DFT results

DFT (r2SCAN) run on ErGa2Pd (Cmcm) finished: nearest neighbours (Ga–Ga) = 2.57 Å, nearest neighbours (Pd–Ga) = 2.63 Å, nearest neighbours (Er–Pd) = 2.89 Å
DFT (r2SCAN) run on Be2F5Rb (C2) finished: nearest neighbours (Be–F) = 1.49 Å, nearest neighbours (Rb–F) = 2.81 Å
DFT (r2SCAN) run on GeS4Se3Y8 (R-3m) finished: nearest neighbours (Y–S) = 2.75 Å, nearest neighbours (Y–Ge) = 2.81 Å, nearest neighbours (Y–Se) = 2.90 Å
r²SCAN+rVV10 run on I3OPa (C2/m) finished: nearest neighbours (Pa–O) = 2.21 Å, nearest neighbours (Pa–I) = 2.90 Å
r²SCAN+rVV10 run on tetragonal cesium strontium chloride finished: nearest neighbours (Sr–Cl) = 2.84 Å, nearest neighbours (Cs–Cl) = 3.52 Å
r²SCAN+rVV10 run on RbCmSe2 (R-3m) finished: nearest neighbours (Cm–Se) = 2.94 Å, nearest neighbours (Rb–Se) = 3.42 Å
DFT (r2SCAN) run on Ca2Cu4PSi3 (P4mm) finished: nearest neighbours (Si–P) = 2.31 Å, nearest neighbours (Si–Si) = 2.36 Å, nearest neighbours (Cu–Si) = 2.37 Å, nearest neighbours (Ca–P) = 3.03 Å, nearest neighbours (Ca–Si) = 3.06 Å
DFT (r2SCAN) run on Ni6Pt3Rh (P2_1/m) finished: nearest neighbours (Ni–Ni) = 2.52 Å, nearest neighbours (Ni–Pt) = 2.53 Å, nearest neighbours (Ni–Rh) = 2.53 Å